Q: What does r2SCAN+rVV10 give for La₂Bi₂Th₃O₁₂ (lanthanum bismuth thorium oxide) in I4/mmm, tetragonal?
A: The V/N is 15.8 Å3/atom.